Hf1 N4 Ti3 [I4/mmm], substitutional B impurity at the N site (BN) (next to 1 Hf and 5 Ti), 1 in every 16 substituted
functional: DFT-PBEsol
D(E) averaged from about 0.4 eV below to about 0.4 eV above E_F: 0.389 states/eV per atom

Cd1 O12 Pb2 W2 Zn3 [I41/acd]
functional: r²SCAN+U
calculated smallest direct gap: 1.78 eV

Au1 S3 Sn1 Tl1 [P21/m]
functional: r²SCAN+rVV10
mean atoms-in-molecules (AIM) basin volume for Tl: 29.7 Å^3
mean atoms-in-molecules (AIM) basin volume for Au: 23.5 Å^3
mean atoms-in-molecules (AIM) basin volume for Sn: 14.9 Å^3
mean atoms-in-molecules (AIM) basin volume for S: 26.9 Å^3

CeHf7O16 [P-1]
functional: DFT (r2SCAN)
avg. on-site spring constant k of Ce: 347 N/m
avg. on-site spring constant k of Hf: 360 N/m
avg. on-site spring constant k of O: 216 N/m

CaCrO4 [I41/amd], (100) surface, ending in O over CaCrO2, from the bulk band edges
functional: hybrid DFT (HSE06)
surface ionization energy: 8.62 eV

RbGe3NbO9 [P-6c2]
functional: DFT (r2SCAN)
11 component of the elastic stiffness tensor in Voigt notation: 114 GPa
12 component of the elastic stiffness tensor in Voigt notation: 25.8 GPa
13 component of the elastic stiffness tensor in Voigt notation: 52.4 GPa
33 component of the elastic stiffness tensor in Voigt notation: 163 GPa
44 component of the elastic stiffness tensor in Voigt notation: 31.2 GPa

Au2 Cu1 Zr1 [Pmmn]
functional: DFT (r2SCAN)
Zr 4d orbital occupancy per atom: 3.2
mean energy of the filled zirconium 4d states measured from the Fermi level: -2.91 eV
Cu 3d orbital occupancy per atom: 9.7
mean energy of the filled copper 3d states measured from the Fermi level: -2.87 eV
Au 5d orbital occupancy per atom: 9.6
mean energy of the filled gold 5d states measured from the Fermi level: -5.27 eV

Y4Al4O11 [P1], holes
functional: HSE06 + spin-orbit coupling
thermopower S with 1e+18 carriers/cm³ at room temperature: 569 μV K⁻¹
thermopower S with 1e+19 carriers/cm³ at room temperature: 371 μV K⁻¹
thermopower S with 1e+20 carriers/cm³ at room temperature: 176 μV K⁻¹
thermopower S with 1e+21 carriers/cm³ at room temperature: 30 μV K⁻¹

CdSiN2 [Pna21], (010) surface, ending in N over CdSi
functional: DFT (r2SCAN)
bulk CBM minus lowest unoccupied surface-state energy: 0.10 eV
azimuthally averaged tensile surface stress: -0.1 N/m

F11 Mn6 O1 [C2]
functional: r²SCAN+U
mean vibrational frequency: 246 cm⁻¹
Debye temperature Θ_D based on the mean phonon frequency ⟨ω⟩: 471 K
width of the widest forbidden frequency range between phonon bands: 30 cm⁻¹
E_ZPE: 45.7 meV per atom
c_v at 298 K: 0.708 J/(g K)

Cl5 Hg1 Os1 [P-1]
functional: r²SCAN+rVV10
DOS at E_F with SOC: 0.33 per eV per atom

Cl4 Cu2 Fr1 Li1 [I222]
functional: r²SCAN+rVV10
mean Bader charge on francium atoms: 0.88 e
mean Bader charge on lithium atoms: 0.90 e
mean Bader charge on copper atoms: 0.53 e
mean Bader charge on chlorine atoms: -0.71 e

lacunar spinel GeV4S8, double counting: fixed, bands: r2scan, kelvin: 600
functional: r²SCAN+DMFT at 600 K with a fixed double counting
spectral weight on magnetic ions normalised to the total at the poorer edge of the DMFT energy gap, assigned 0 if there is no gap or a broad band sets it: 0.00 %

Ga4 N1 P3 [Pm-3m]
functional: GFN1-xTB (tight binding)
G_H: 41.31 GPa
Young's modulus E in the Hill approximation: 106.7 GPa
elastic stiffness coefficient c11: 165.2 GPa
elastic stiffness coefficient c12: 45.25 GPa
elastic stiffness coefficient c44: 32.05 GPa
Poisson's ratio (Voigt–Reuss–Hill average): 0.291

Rb4 S1 Se1 [P4/mmm]
functional: DFT (r2SCAN)
wavenumber of the lowest-lying optical phonon at the Brillouin zone centre (negative if imaginary): 50.43 cm⁻¹
lattice thermal conductivity at room temperature, averaged over x, y and z: 1.921 W/mK
κ_L perpendicular to c at room temperature: 1.979 W/mK
lattice thermal conductivity κ_L along c at room temperature: 1.805 W/mK
directionally averaged lattice thermal conductivity at room temperature without isotope scattering: 1.930 W/mK

Ga1 Pd7 [Fm-3m], cell parameters taken from Pd7Sn
functional: hybrid DFT (HSE06)
calculated band gap: 0.00 eV

Ba2 P2 Se6 [P21/c], P vacancy (VP), optimal growth conditions for forming the defect
functional: r²SCAN+rVV10 with HSE06 band edges
defect formation energy at the valence band maximum (q = +3): 0.19 eV
defect formation energy at the valence band maximum (q = +2): 0.29 eV
defect formation energy at the valence band maximum (q = +1): -0.08 eV
defect formation energy at the valence band maximum (q = 0): 1.78 eV
defect formation energy at the valence band maximum (q = -1): 3.36 eV

F8 In2 Mg1 [C2/m]
functional: DFT (r2SCAN)
frequency of the most intense IR-active phonon: 401 cm⁻¹
I_IR of the strongest band: 558 km/mol
total integrated IR intensity: 2692 km/mol
maximum polar LO phonon wavenumber: 691 cm⁻¹

CaBiO3 [P21/c], (010) surface, ending in O over O and CaO, from the bulk band edges
functional: hybrid DFT (HSE06)
surface ionization energy: 5.25 eV

La3CuSnS7 [P63]
functional: DFT (r2SCAN)
electric field gradient V_zz at La: 9.22 ×10²¹ V/m²
EFG asymmetry parameter η at the La site: 0.96
magnitude of e²qQ/h at the La site: 45.9 MHz
frequency of the uppermost La NQR line: 8.86 MHz
electric field gradient V_zz at Cu: 7.92 ×10²¹ V/m²
EFG asymmetry parameter η at the Cu site: 0.00

Ag6 O8 Te1 [R-3]
functional: hybrid DFT (HSE06)
calculated smallest direct gap: 0.71 eV
calculated band gap with SOC: 0.67 eV

C10H8ClN3O2Zn [P-1]
functional: r²SCAN+rVV10
electron effective mass for density of states calculations: 6.7 m_0
CB effective density of states at room temperature: 4.3e+20 cm^-3
E_CB2 − E_CB1: 0.26 eV
hole effective mass: 16 m_0
hole density-of-states effective mass: 9.4 m_0
valence band effective density of states N_v at room temperature: 7.2e+20 cm^-3

Sr2AuZn [R3m]
functional: DFT (r2SCAN)
crystallographic density D_x: 5.216 g/cm^3
⟨d_NN⟩: 2.959 Å
a: 4.534 Å
c-axis lattice parameter: 23.48 Å
average distance from the Au site to its 3 nearest neighbors: 2.617 Å

Bi2MgTiO6 [P4mm]
functional: DFT (r2SCAN)
energy separation between the two highest valence bands: 0.00 eV

Ca1 Cu1 Sb1 [P63/mmc]
functional: DFT (r2SCAN)
crystallographic density D_x: 5.34 g/cm^3
energy relative to competing phases: -59 meV per atom
E_coh: 3.63 eV/atom
electronic density of states at the Fermi level N(E_F): 0.02 per eV per atom

Al1 Ga2 N4 Sc1 [Pmm2]
functional: WC
calculated minimum direct band gap: 2.605 eV

Ca2MgAg4Zn3 [P-4m2]
functional: hybrid DFT (HSE06)
compression modulus: 52 GPa

Cd1 Mo6 Se8 [R-3]
functional: DFT (r2SCAN)
reflectance dip wavelength: 470 nm
R at the reflectance dip: 37 %

Hg1 Pb2 S5 Sn2 [Cm], +0.75% (010) biaxial strain
functional: hybrid DFT (HSE06)
wavenumber of the lowest-lying optical phonon at the Brillouin zone centre (negative if imaginary): 24.88 cm⁻¹

Nb3 Se2 [I4/mmm], scheme: MBD-FI, parts: layers
functional: HSE06+TS
exfoliation energy from HSE06 with the Tkatchenko–Scheffler correction: 72.7 meV/Å^2

C8H7NdO9 [P-1]
functional: r²SCAN+rVV10
volume per atom: 9.5 Å^3/atom

Cl8 Ga3 K1 [P2/c]
functional: derived from HSE06, and from the study of self-trapping (r²SCAN+rVV10, with the carrier's self-interaction removed), with any spin-orbit correction
calculated separation of the self-trapped hole level from the CBM (any SOC correction included in the gap): 2.21 eV